{"formula": "Ni₂RhTa", "sg": "P4/mmm", "xc": "r2SCAN meta-GGA", "Θ_D (elastic) [K]": 436.0}
{"formula": "AsBi₃Se₂", "sg": "C2/c", "xc": "r2SCAN+rVV10", "occupied As 4p band centre relative to E_F [eV]": -3.23, "electron occupation of the 4p subshell per selenium atom": 4.5, "occupied Se 4p band centre relative to E_F [eV]": -3.73}
{"formula": "SrNiSn2", "sg": "Cmcm", "xc": "r2SCAN meta-GGA", "N_4d(E_F) of Sr in states/(eV·Sr atom)": 0.37, "N_3d(E_F) of Ni in states/(eV·Ni atom)": 0.56, "N_5s(E_F) of Sn in states/(eV·Sn atom)": 0.052, "N_5p(E_F) of Sn in states/(eV·Sn atom)": 0.40}
{"formula": "AuPSn₂", "sg": "R3m", "xc": "HSE06 hybrid DFT", "calculated bandgap [eV]": 0.0}
{"formula": "C₁₇H₂₁BrO", "sg": "P2₁", "xc": "r2SCAN+rVV10", "formation enthalpy [eV per atom]": -0.1}
{"formula": "Ag₂GaInSeTe₃", "sg": "P1", "case": "P = 6 GPa", "xc": "HISS+SOC", "calculated direct band gap [eV]": 1.604}
{"formula": "HgCdTe2", "sg": "Cm", "xc": "r2SCAN+rVV10 and r2SCAN", "isotropic average of the electronic dielectric tensor": 10.69}
{"formula": "nickel dithiocyanate", "sg": "C2/m", "case": "evaluated at temperature T = 300 K", "xc": "r2SCAN+rVV10", "frequency ω at which the normalized cumulative κ_L of 100 nm grains reaches 50% [cm-1]": 79}
{"formula": "PZT 25/75", "sg": "I4mm", "case": "Zr vacancy (VZr)", "xc": "r2SCAN with HSE06 band edges", "remark": "further charges may be stable", "N_unpaired (q = 0)": 2, "N_unpaired (q = -4)": 0.00}
{"formula": "C₂₄H₂₂N₄O₆", "sg": "P1̄", "xc": "r2SCAN+rVV10", "single-crystal elastic constant C11 [GPa]": 18.9, "single-crystal elastic constant C12 [GPa]": 11.0, "single-crystal elastic constant C13 [GPa]": 13.6, "single-crystal elastic constant C22 [GPa]": 29.0, "single-crystal elastic constant C23 [GPa]": 27.5, "single-crystal elastic constant C33 [GPa]": 36.5}
{"formula": "AlAu₅Cu₂", "sg": "Pbam", "xc": "derived from r2SCAN and from the RPA on formation and cohesion (on r2SCAN's orbitals)", "RPA–DFT formation energy discrepancy [eV per atom]": 0.01}
{"formula": "CaFeInO₄", "sg": "Cmcm", "xc": "r2SCAN+U", "θ_CW [K]": -20}
{"formula": "F₄KNp", "sg": "Cmmm", "xc": "r2SCAN meta-GGA", "Np-projected spin moment magnitude from a calculation with spin-orbit coupling [Bohr magnetons]": 3.40}
{"formula": "Ge₃Ir₄Y₂Zr", "sg": "P4̄m2", "xc": "r2SCAN meta-GGA", "single-crystal elastic constant C11 [GPa]": 229, "single-crystal elastic constant C12 [GPa]": 133, "single-crystal elastic constant C13 [GPa]": 129, "single-crystal elastic constant C33 [GPa]": 270, "single-crystal elastic constant C44 [GPa]": 33.4, "single-crystal elastic constant C66 [GPa]": 90.6}
{"formula": "amorphous iron-chromium-boron alloy (50 at.% Fe, 35 at.% Cr and 15 at.% B)", "xc": "r2SCAN meta-GGA", "remark": "a learned potential made the glass; this method failed its lab check", "phononic thermal conductivity k_ph at 300 K [W m⁻¹ K⁻¹]": 0.89}
{"formula": "F₃OSb", "sg": "P2₁2₁2₁", "xc": "r2SCAN meta-GGA", "nearest-neighbour Sb–F distance [Å]": 1.86, "nearest-neighbour Sb–O distance [Å]": 1.90}
{"formula": "AcAgCl₆Cs₂", "sg": "Fm3̄m", "xc": "r2SCAN+rVV10", "nearest-neighbour Ag–Cl distance [Å]": 2.69, "nearest-neighbour Ac–Cl distance [Å]": 2.84, "nearest-neighbour Cs–Cl distance [Å]": 3.91}
{"formula": "Ti2Ni3", "sg": "C2/m", "xc": "r2SCAN+rVV10", "V/N [A^3/atom]": 12}
{"formula": "CGaGeN", "sg": "P3m1", "xc": "r2SCAN meta-GGA", "bulk elastic modulus [GPa]": 192}
{"formula": "TaNbAs4", "sg": "Cm", "case": "+3% uniaxial strain along [001]", "xc": "r2SCAN meta-GGA", "strain energy per atom [meV per atom]": 11.98, "uniaxial stress (tension positive) [GPa]": 6.902}
{"formula": "Ba₄Ga₂S₅Te₂", "sg": "P4/mbm", "xc": "r2SCAN+rVV10", "single-crystal elastic constant C11 [GPa]": 68.4, "single-crystal elastic constant C12 [GPa]": 27.4, "single-crystal elastic constant C13 [GPa]": 26.1, "single-crystal elastic constant C33 [GPa]": 87.2, "single-crystal elastic constant C44 [GPa]": 26.8, "single-crystal elastic constant C66 [GPa]": 27.8}
{"formula": "I4/mmm In(101) contact to Cmcm YBO₃(100)", "xc": "r2SCAN+rVV10 with HSE06 band edges", "remark": "this method failed a lab check: a barrier's change between two metals on one substrate", "Schottky barrier to the conduction band [eV]": 2.86, "Schottky barrier to the valence band [eV]": 4.25}
{"formula": "Ag₄SbTe", "sg": "P4/mmm", "xc": "r2SCAN meta-GGA", "absorptive part of the interband relative permittivity at 3 eV": 12, "absorptive part of the interband relative permittivity at 5 eV": 8.4}
{"formula": "La₅O₁₂Ta₂", "sg": "C2/m", "case": "(112̄)-oriented surface, outermost layer O, subsurface TaO₄", "xc": "r2SCAN meta-GGA", "direction-averaged surface stress (tensile positive) [N/m]": 1.0}
{"formula": "CuAsO3", "sg": "R-3", "xc": "r2SCAN + SOC", "remark": "The undoped crystal's own electrons and holes change the coefficient by 10 μV/K or more up to 10²¹ per cm³ at 300 K, up to 10²¹ at 600 K and up to 10²¹ at 900 K, and the second set's often at heavier doping and lower temperature too. Those values, of which some even have their sign reversed, hang on the overlap, and on giving electrons and holes the same relaxation time. r2SCAN can close a real gap. HSE06 gives these bands a gap of 0.80 eV; The holes are so heavy that they may hop rather than move in bands, which the calculation assumes", "intrinsic σ/τ along the a axis at 300 K [×10¹⁸ per Ω m s]": 9.9, "intrinsic σ/τ along the a axis at 600 K [×10¹⁸ per Ω m s]": 19, "intrinsic σ/τ along the a axis at 900 K [×10¹⁸ per Ω m s]": 27, "undoped electrical conductivity over relaxation time along the c axis at 300 K [×10¹⁸ per Ω m s]": 7.0, "undoped electrical conductivity over relaxation time along the c axis at 600 K [×10¹⁸ per Ω m s]": 14, "undoped electrical conductivity over relaxation time along the c axis at 900 K [×10¹⁸ per Ω m s]": 20}
{"formula": "H₂K₄Se₄", "sg": "C2/m", "xc": "r2SCAN+rVV10 shifted to the HSE06 gap", "refractive index along the b axis at 589 nm": 1.86, "RI at 589 nm (vibration direction 39° from a)": 1.89, "index of refraction at 589 nm for light polarized 18° from the c-axis": 2.05}
{"formula": "Bi₅InNb₃", "sg": "P6/mmm", "xc": "r2SCAN+rVV10", "volume-normalised absorption cross-section of a small spherical particle in water over 400–700 nm [μm²/μm³]": 12, "volume-normalised absorption cross-section of a small spherical particle in water over 700–1350 nm [μm²/μm³]": 5.0}
{"formula": "Sc4SeS2", "sg": "R-3m", "xc": "r2SCAN meta-GGA", "CIELAB lightness L*": 73, "CIELAB a*": 8, "CIELAB b* (+ yellow, − blue)": 18, "C*": 20}
{"formula": "perovskite O₃SrU", "xc": "r2SCAN+U", "magnetic moment on the uranium atom [Bohr magnetons]": 1.66}
{"formula": "K2Pu3O8(SeO3)2", "sg": "P-1", "xc": "r2SCAN meta-GGA", "electron DOS mass m_de [m_e]": 13, "N_C (300 K) [cm^-3]": 1.1e+21, "separation between the lowest conduction band and the next one of the same spin [eV]": 0.25, "energy of the opposite-spin conduction band minimum above the CBM [eV]": 0.45, "m_h [m_e]": 7.5, "density of states effective mass of holes [m_e]": 5.9}
{"formula": "YCo3Ni2", "sg": "P6/mmm", "xc": "r2SCAN+DMFT at 600 K with a fixed double counting", "visible light transmittance of a 10 nm metal film (DMFT) [%]": 24, "band gap in the paramagnetic state (DMFT optics) [eV]": 0.0, "∫σ_DMFT(ω)dω/∫σ_band(ω)dω for ħω below 0.5 eV [%]": 85, "DMFT absorption coefficient at 5000 nm [per μm]": 38.7, "DMFT reflectance at 5000 nm [%]": 89, "solar-weighted absorptance of a smooth, flat surface from dynamical mean-field theory [%]": 35}
{"formula": "Ti4SnN2", "sg": "Cmcm", "xc": "r2SCAN meta-GGA", "density of states within about 0.4 eV of the Fermi energy [states/eV per atom]": 0.514}